First-principles data

Compound & Symmetry & Case & Functional & Remark & Result \\
\hline
Sc2MgCrC & P4/mmm & - & r2SCAN + SOC & - & magnetocrystalline anisotropy K -0.28 MJ/m³; MCA energy -0.15 meV per magnetic atom; spin magnetization μ₀M 0.29 T \\
orthorhombic ScTaO4 & Pnc2, No. 30 & nitrogen replacing oxygen, site 4c at 0.34 0.74 0.56 & r2SCAN with HSE06 band edges & further charges may be stable & ZPL energy for electron capture by the 0 charge state 3.44 eV; E_rel (e⁻ capture at q = 0) 1.21 eV; mean phonon energy of the q → q − 1 electron-capture transition with q = 0 56 meV; lower-bound Huang-Rhys factor for capture of an electron by the defect with charge 0 21.7; luminescence band maximum for radiative capture of an electron by the defect with charge 0 2.23 eV \\
Zr10RhSb5 & I422 & - & DFT (r2SCAN) & - & mean Bader basin volume V_Bader of Zr 17.5 Å³; mean Bader basin volume V_Bader of Rh 24.5 Å³; mean Bader basin volume V_Bader of Sb 29.6 Å³ \\
rhombohedral Ga6AsP5 & R3, No. 146 & - & PET-OMAD-S (machine-learned potential) & - & C44 35.84 GPa; Poisson's ratio (Voigt–Reuss–Hill average) 0.262; Vickers hardness HV from an empirical formula 6.532 GPa; speed of sound (longitudinal, polycrystalline) 5.533 km s⁻¹; polycrystalline transverse sound velocity 3.144 km s⁻¹; Debye temperature derived from elastic moduli 380.2 K \\
SrVTeO6 & P-31c & at 600 K & DFT (r2SCAN) & - & cubic anharmonic force as a percentage of the harmonic force at classical thermal displacements 21; four-phonon scattering as a percentage of all scattering of heat-carrying phonons 8; percent of lattice heat conduction due to interband phonon tunneling 27 \\
orthorhombic MgCuIn & Pnma, No. 62 & - & DFT (r2SCAN) & - & Drude plasma energy ħΩ_p 5.70 eV; rms electron group velocity at EF 8.83 ×10⁵ m/s; product of resistivity and mean free path 14.1 ×10⁻¹⁶ Ω m²; lowest Drude plasma frequency 5.30 eV; max. plasma freq. 5.93 eV; figure of merit ρλ along the optimal transport axis 12.5 ×10⁻¹⁶ Ω m² \\
rhombohedral Ba3S2 & R-3m, No. 166 & - & r2SCAN+rVV10 & - & ΔHf -1.9 eV atom⁻¹ \\
tetragonal Ti2CoNiIr2Ga2 & P-4m2, No. 115 & - & DFT (r2SCAN) & - & worst-axis ρ0λ 15.4 ×10⁻¹⁶ Ω m² \\
orthorhombic Sc6FeRu5 & Immm, No. 71 & - & DFT (r2SCAN) & - & main component Vzz of the EFG tensor at Fe 8.13 ×10²¹ V/m²; asymmetry parameter of the electric field gradient at Fe 0.01 \\
tetragonal YSi2(001) on an As2Te3(100) substrate & - & - & r2SCAN+rVV10 & this method failed a lab check: work of separation & ideal work of separation 0.45 J/m² \\
monoclinic In2TaO5 & Cc, No. 9 & - & DFT (r2SCAN) & - & net spin moment 0.0 μB/atom \\
rhombohedral Sc8Ge3Te4S & R-3m, No. 166 & - & DFT (r2SCAN) & metallic, and in good metals electrons carry most of the heat & B/G ratio 1.51; longitudinal elastic wave velocity (vl) 5.26 km s⁻¹; transverse wave speed cT 3.12 km s⁻¹; vm 3.46 km s⁻¹; Debye temp. 362 K; κ_min 0.79 W/(m·K) \\
SrFe2(P2O7)2 & P-1 & - & r2SCAN+U & - & shear modulus 45.4 GPa; Young modulus 114 GPa; Poisson's ratio 0.25; ρ 3.52 g/cm3; K 68.9 GPa; universal anisotropy factor AU 1.3 \\
orthorhombic TiVCr & Imma, No. 74 & - & HSEsol & - & calculated VBM–CBM gap 0.0 eV \\
Pd9PtSn2 & P4/mmm & - & DFT (r2SCAN) & - & calculated Eg (with SOC) 0.00 eV \\
G-phase Nb6Fe16Si7 & - & - & DFT (r2SCAN) & - & distance between the nearest iron and silicon atoms 2.32 angstrom; distance between the nearest niobium and iron atoms 2.78 angstrom \\